r2SCAN with HSE06 band edges gives Sn on the Ti site in Pb2ZrTiO6 (space group R3m, no. 160) (defect formation energy minimized over growth conditions) a formation energy (charge +2, Fermi level at VBM) of 0.91 eV, a formation energy (charge +1, Fermi level at VBM) of -0.09 eV and a formation energy (charge 0, Fermi level at VBM) of 0.11 eV.

r2SCAN meta-GGA predicts that Y2PtSi3 (space group Fmmm) has an Y 4d partial density of states at the Fermi level per eV per Y atom of 0.81, a Pt 5d partial density of states at the Fermi level per eV per Pt atom of 0.20 and a Si 3p partial density of states at the Fermi level per eV per Si atom of 0.14.

r2SCAN+rVV10 shifted to the HSE06 gap predicts that SrTbCuTe3 (space group Cmcm, no. 63) (remark: 4f levels left out) has a calculated offset of the absorption onset above the band gap of 0.63 eV, an E_onset (direct absorption, α = 10/μm) of 2.85 eV, a direct absorption coefficient at 589 nm of 2.6 per μm and an ideal solar cell efficiency for a 0.5 μm thick absorber with direct absorption only of 17.7 %.

HSE06 hybrid DFT gives Hg on the Al site (5-fold site) in Ti2CoCu3Al2 (space group Pm, no. 6) (1 out of 8) (remark: doubtful: the cell isn't fully relaxed) an energy of substitution of 1.2 eV.